DFT results

At the hybrid DFT (HSE06) level, AlPOTeSe2 (space group No. 1) shows a volume of the conventional unit cell (Z = 1) of 158.4 Å³.